DFT results

| Compound | Symmetry | Theory | Result |
|---|---|---|---|
| BaSnHf2O6 | P4/mmm | PBE | conventional cell volume 146.1 Å³; number of formula units Z 1 |
| Gd3GaO | P-4m2 | HSE06 | unit-cell volume (5 atoms) 108.2 Å³ |